Calculated properties

hexagonal HfTi2B6 (space group P6/mmm)
functional: r²SCAN
states at the Fermi level: 0.11 per eV per atom

orthorhombic La6Ni2Ga (space group Immm)
functional: r²SCAN
states at the Fermi level: 0.77 per eV per atom

tetragonal MnFeCo2 (space group P4/mmm)
functional: r²SCAN
states at the Fermi level: 0.32 per eV per atom

orthorhombic Ca3MgAl (space group Cmcm)
functional: r²SCAN
states at the Fermi level: 0.66 per eV per atom

orthorhombic Ca2LaSe3 (space group Immm)
functional: r²SCAN+rVV10
states at the Fermi level: 0.34 per eV per atom

orthorhombic Rh6Zn5B (space group Immm)
functional: r²SCAN
states at the Fermi level: 0.43 per eV per atom

orthorhombic Hf6NbRh5 (space group Immm)
functional: r²SCAN
states at the Fermi level: 0.64 per eV per atom

CaNi2Si (space group R-3m)
functional: r²SCAN
states at the Fermi level: 0.51 per eV per atom

orthorhombic CaYPdGa (space group Amm2)
functional: r²SCAN
states at the Fermi level: 0.94 per eV per atom

Sr3Pd2Au2Ge4 (space group Immm)
functional: r²SCAN
states at the Fermi level: 0.50 per eV per atom

monoclinic Y2PtGe2 (space group C2/m)
functional: r²SCAN
states at the Fermi level: 0.53 per eV per atom

monoclinic La3Pd3Ge8 (space group C2/m)
functional: r²SCAN
states at the Fermi level: 0.36 per eV per atom